Computed values

CoHfTe [F-43m]; r²SCAN; total magnetic moment: 0.00 μB per formula unit